DFT results

| crystal | symmetry | functional | remark | result |
|---|---|---|---|---|
| V₃GaO₆ | R3, No. 146 | r2SCAN | without LO-TO splitting | top zone-centre optical mode 637 cm^-1 |
| Mg₃WN₄ | C2/m, No. 12 | HSE06 | - | a 8.917 Å; unit-cell parameter b 7.122 Å; length of lattice vector c 6.076 Å; crystal density 5.384 g/cm3; average nearest-neighbour interatomic distance 1.955 Å; ∠(a, c) of the conventional cell 89.96 degrees |